Calculations on Sr2Au3Zn4Ga (P-4m2) with DFT (r2SCAN) yield a principal component of the electric field gradient at the strontium site of 2.05 ×10²¹ V/m², an EFG asymmetry parameter η at the Sr site of 0.30, a Sr quadrupolar coupling constant C_Q (absolute value) of 15.1 MHz, a highest ν_NQR(Sr) of 2.50 MHz, a principal component of the electric field gradient at the gallium site of -5.28 ×10²¹ V/m² and an EFG asymmetry parameter η at the Ga site of 0.00.
Calculations on Sc3PdZn3Ge2 (#189) with DFT (r2SCAN) yield a principal component of the electric field gradient at the germanium site of -6.73 ×10²¹ V/m², an EFG asymmetry parameter η at the Ge site of 0.00, a Ge quadrupolar coupling constant C_Q (absolute value) of 31.9 MHz and a highest ν_NQR(Ge) of 5.32 MHz.
Calculations on YBi3V4O16 (C222) with DFT (r2SCAN) yield a principal component of the electric field gradient at the yttrium site of 3.86 ×10²¹ V/m² and an EFG asymmetry parameter η at the Y site of 0.28.
With DFT (r2SCAN), we obtain for Zr2NiIr2CuAl2 (#115) a principal component of the electric field gradient at the aluminum site of -0.14 ×10²¹ V/m², an EFG asymmetry parameter η at the Al site of 0.91, an Al quadrupolar coupling constant C_Q (absolute value) of 0.511 MHz and a highest ν_NQR(Al) of 0.137 MHz.
With DFT (r2SCAN), we obtain for PbB12H12 (#159) a principal component of the electric field gradient at the lead site of -6.15 ×10²¹ V/m² and an EFG asymmetry parameter η at the Pb site of 0.00.
With DFT (r2SCAN), we obtain for Rb2KMnH6 (#225) a principal component of the electric field gradient at the rubidium site of -1.20 ×10²¹ V/m², an EFG asymmetry parameter η at the Rb site of 0.00, a Rb quadrupolar coupling constant C_Q (absolute value) of 3.86 MHz, a highest ν_NQR(Rb) of 1.93 MHz, a principal component of the electric field gradient at the potassium site of 0.24 ×10²¹ V/m² and an EFG asymmetry parameter η at the K site of 0.00.
With DFT (r2SCAN), we obtain for La2Pd2SiAs (P-6m2) a principal component of the electric field gradient at the lanthanum site of -3.69 ×10²¹ V/m², an EFG asymmetry parameter η at the La site of 0.00, a La quadrupolar coupling constant C_Q (absolute value) of 18.4 MHz, a highest ν_NQR(La) of 3.94 MHz, a principal component of the electric field gradient at the silicon site of -1.37 ×10²¹ V/m² and an EFG asymmetry parameter η at the Si site of 0.00.
Calculations on CaZnOS (#186) with DFT (r2SCAN) yield a principal component of the electric field gradient at the sulfur site of -3.10 ×10²¹ V/m², an EFG asymmetry parameter η at the S site of 0.00, a S quadrupolar coupling constant C_Q (absolute value) of 5.20 MHz and a highest ν_NQR(S) of 2.60 MHz.
With r2SCAN+rVV10, we obtain for PtSnS4 (P2/m) a principal component of the electric field gradient at the tin site of -5.38 ×10²¹ V/m² and an EFG asymmetry parameter η at the Sn site of 0.84.
Calculations on Sc6Ge2SbSe3 (#12) with DFT (r2SCAN) yield a principal component of the electric field gradient at the germanium site of -0.74 ×10²¹ V/m², an EFG asymmetry parameter η at the Ge site of 0.40, a Ge quadrupolar coupling constant C_Q (absolute value) of 3.50 MHz, a highest ν_NQR(Ge) of 0.575 MHz, a principal component of the electric field gradient at the antimony site of 0.80 ×10²¹ V/m² and an EFG asymmetry parameter η at the Sb site of 0.41.
With DFT (r2SCAN), we obtain for LaCu2 (#141) a principal component of the electric field gradient at the lanthanum site of -3.16 ×10²¹ V/m², an EFG asymmetry parameter η at the La site of 0.00, a La quadrupolar coupling constant C_Q (absolute value) of 15.7 MHz, a highest ν_NQR(La) of 3.37 MHz, a principal component of the electric field gradient at the copper site of 5.36 ×10²¹ V/m² and an EFG asymmetry parameter η at the Cu site of 0.83.
With DFT (r2SCAN), we obtain for kovdorskite (Mg2(PO4)(OH)·3H2O) a principal component of the electric field gradient at the phosphorus site of 0.37 ×10²¹ V/m² and an EFG asymmetry parameter η at the P site of 0.58.
Calculations on HgGaBr (#156) with r2SCAN+rVV10 yield a principal component of the electric field gradient at the gallium site of 0.33 ×10²¹ V/m², an EFG asymmetry parameter η at the Ga site of 0.00, a Ga quadrupolar coupling constant C_Q (absolute value) of 1.35 MHz, a highest ν_NQR(Ga) of 0.675 MHz, a principal component of the electric field gradient at the bromine site of -6.29 ×10²¹ V/m² and an EFG asymmetry parameter η at the Br site of 0.00.
Calculations on TiPtCu (#63) with DFT (r2SCAN) yield a principal component of the electric field gradient at the titanium site of 3.14 ×10²¹ V/m², an EFG asymmetry parameter η at the Ti site of 0.10, a Ti quadrupolar coupling constant C_Q (absolute value) of 18.8 MHz, a highest ν_NQR(Ti) of 4.02 MHz, a principal component of the electric field gradient at the copper site of -1.08 ×10²¹ V/m² and an EFG asymmetry parameter η at the Cu site of 0.53.
With DFT (r2SCAN), we obtain for RbY(SeO4)2 (P-3) a principal component of the electric field gradient at the rubidium site of 2.93 ×10²¹ V/m², an EFG asymmetry parameter η at the Rb site of 0.00, a Rb quadrupolar coupling constant C_Q (absolute value) of 9.46 MHz, a highest ν_NQR(Rb) of 4.73 MHz, a principal component of the electric field gradient at the yttrium site of -3.59 ×10²¹ V/m² and an EFG asymmetry parameter η at the Y site of 0.00.
Calculations on Li2CoCl4 (#10) with r2SCAN+U yield a principal component of the electric field gradient at the cobalt site of 8.70 ×10²¹ V/m², an EFG asymmetry parameter η at the Co site of 0.25, a Co quadrupolar coupling constant C_Q (absolute value) of 88.4 MHz and a highest ν_NQR(Co) of 18.8 MHz.
With DFT (r2SCAN), we obtain for BaNi2Si (Pmmn) a principal component of the electric field gradient at the barium site of -20.7 ×10²¹ V/m², an EFG asymmetry parameter η at the Ba site of 0.16, a Ba quadrupolar coupling constant C_Q (absolute value) of 118 MHz, a highest ν_NQR(Ba) of 59.2 MHz, a principal component of the electric field gradient at the nickel site of 5.76 ×10²¹ V/m² and an EFG asymmetry parameter η at the Ni site of 0.23.
With r2SCAN+U, we obtain for Mg4VO5 (I4/m) a principal component of the electric field gradient at the magnesium site of -0.35 ×10²¹ V/m², an EFG asymmetry parameter η at the Mg site of 0.29, a Mg quadrupolar coupling constant C_Q (absolute value) of 1.70 MHz, a highest ν_NQR(Mg) of 0.501 MHz, a principal component of the electric field gradient at the vanadium site of -1.02 ×10²¹ V/m² and an EFG asymmetry parameter η at the V site of 0.00.
Calculations on Ca2Sn3O8 (P63mc) with DFT (r2SCAN) yield a principal component of the electric field gradient at the tin site of 13.4 ×10²¹ V/m² and an EFG asymmetry parameter η at the Sn site of 0.07.
Calculations on CuRuF6 (P-1) with r2SCAN+U yield a principal component of the electric field gradient at the copper site of -23.4 ×10²¹ V/m², an EFG asymmetry parameter η at the Cu site of 0.18, a Cu quadrupolar coupling constant C_Q (absolute value) of 124 MHz, a highest ν_NQR(Cu) of 62.5 MHz, a principal component of the electric field gradient at the ruthenium site of 15.0 ×10²¹ V/m² and an EFG asymmetry parameter η at the Ru site of 0.24.
Calculations on Tl6RuO6 (#148) with DFT (r2SCAN) yield a principal component of the electric field gradient at the oxygen site of 2.62 ×10²¹ V/m², an EFG asymmetry parameter η at the O site of 0.79, an O quadrupolar coupling constant C_Q (absolute value) of 1.62 MHz and a highest ν_NQR(O) of 0.444 MHz.
Calculations on Cu5Sn2Te7 (#5) with r2SCAN+rVV10 yield a principal component of the electric field gradient at the tin site of 7.09 ×10²¹ V/m² and an EFG asymmetry parameter η at the Sn site of 0.02.
With r2SCAN+rVV10, we obtain for Cu2Ge3Te4 (#12) a principal component of the electric field gradient at the copper site of -1.77 ×10²¹ V/m², an EFG asymmetry parameter η at the Cu site of 0.75, a Cu quadrupolar coupling constant C_Q (absolute value) of 9.41 MHz and a highest ν_NQR(Cu) of 5.13 MHz.
Calculations on Dy3Cu4Sn4 (#71) with DFT (r2SCAN) yield a principal component of the electric field gradient at the copper site of -1.83 ×10²¹ V/m², an EFG asymmetry parameter η at the Cu site of 0.71, a Cu quadrupolar coupling constant C_Q (absolute value) of 9.72 MHz and a highest ν_NQR(Cu) of 5.25 MHz.